crystal; space group; system; functional; remark; result
hexagonal C(0001)/Hf2Ge(101) stack; -; -; r2SCAN+rVV10; -; "work of separation (WoS) 0.75 J/m^2; shortest nearest-neighbor distance across the interface 2.46 angstrom; ΔΦ (C relative to Hf2Ge) 0.69 eV"
La3NiAl3Ge2; P-62m; -; r²SCAN; -; (ρλ)_max (worst transport axis) 37.5 ×10⁻¹⁶ Ω m²
As4Ga7HgP4; P1, triclinic; far pair; r²SCAN; doubtful: the cell, or its vacuum, may be too small for this result; defect pairing energy (negative when pairing is favourable) -1.290 eV
Cu2RbS4V; Ama2, orthorhombic; electrons as charge carriers; r2SCAN+SOC; "The undoped crystal's own electrons and holes change the coefficient by 10 μV/K or more up to 10¹⁹ per cm³ at 900 K, and the second set's often at heavier doping and lower temperature too. Those values hang on the gap, and on giving electrons and holes the same relaxation time. r2SCAN usually makes a gap too narrow; The electrons are so heavy that they may hop rather than move in bands, which the calculation assumes"; "maximum power factor per unit relaxation time (PF/τ) at room temperature 10 ×10¹⁰ W/(m K² s); maximum power factor per unit relaxation time (PF/τ) at 600 K 15 ×10¹⁰ W/(m K² s); maximum power factor per unit relaxation time (PF/τ) at 900 K 16 ×10¹⁰ W/(m K² s)"
Ag2Ca2Cu15; R-3m, rhombohedral; -; r²SCAN; -; "Fermi-level DOS projected onto Ca 3d orbitals (per eV per Ca atom) 0.28; Fermi-level DOS projected onto Cu 3d orbitals (per eV per Cu atom) 0.091; Fermi-level DOS projected onto Ag 4d orbitals (per eV per Ag atom) 0.039"
BiCdNa; P6_3mc, hexagonal; -; HSE; -; theoretical band gap including spin-orbit coupling 0.00 eV
InNbTa2; P4/mmm, tetragonal; on the lattice of Zr2NbIn; WC; -; average DOS within approximately ±0.2 eV of the Fermi level 0.571 states/eV per atom
Ga3La3Pt2; P-62m, hexagonal; -; r²SCAN; -; ΔH_f -0.89 eV per atom
AuLaSrTe3; Pnma, orthorhombic; -; r2SCAN+rVV10; -; "lattice vibrational free energy at 50 K 15 meV atom⁻¹; lattice vibrational free energy at 100 K 5 meV atom⁻¹; lattice vibrational free energy at 200 K -28 meV atom⁻¹; lattice vibrational free energy at 298 K -73 meV atom⁻¹; lattice vibrational free energy at 600 K -257 meV atom⁻¹; lattice vibrational free energy at 1000 K -561 meV atom⁻¹"
AgCa4O5; I4/m, tetragonal; -; r²SCAN; -; "d_NN(Ag–O) 2.35 angstrom; d_NN(Ca–O) 2.35 angstrom"
Ba3Cu3Ga8; Immm; -; r²SCAN; -; "volume-specific absorption cross-section σ_abs/V of a small sphere in H₂O (400–700 nm) 13 μm²/μm³; volume-specific absorption cross-section σ_abs/V of a small sphere in H₂O (700–1350 nm) 5.2 μm²/μm³"
Cu2ZnZrSe4; I-42m; +1.5% shear strain between [001] and [100]; GGA-PBEsol; -; lowest ω_opt(Γ) (< 0 if imaginary) 43.89 cm⁻¹